Calculated properties

tetragonal PbBiO$_{2}$I (lead bismuth oxyiodide) in I4mm; ensemble Monte Carlo (on r²SCAN's valleys corrected by HSE06); average electron velocity over the first 50 nm at 100 kV/cm: 0.76 10⁷ cm/s; v$_{drift}$ (electrons, F = 100 kV/cm): 0.79 10⁷ cm/s